Cu3Au-type Pd3Sn by MACE-MPA-0 (machine-learned potential) → volume of the conventional unit cell (Z = 1) 66.80 Å³
SnGeSi in #164 by DFT (r2SCAN) → volume of the conventional unit cell 153.8 Å³, number of formula units Z 2, volume per atom 25.63 Å³
Ge3C5 in #215 by DFT (r2SCAN) → volume of the conventional unit cell (Z = 1) 81.40 Å³
Ag5In3O4 in #8 by rev-vdW-DF2 → volume of the conventional unit cell (24 atoms) 462.3 Å³
AgCa2Ge in #38 by DFT (PBEsol) → volume of the conventional unit cell (8 atoms) 198.4 Å³
Ir3Pt3GeSi2 in #189 by DFT (r2SCAN) → volume of the conventional unit cell (9 atoms) 131.1 Å³
yellow-phase CsSnI3 in Pnma by r²SCAN0 → volume of the conventional unit cell 901.0 Å³, number of formula units Z 4
MnNa3K3O4 in #186 by PBE+U → volume of the conventional unit cell (22 atoms) 370.5 Å³, volume per atom 16.84 Å³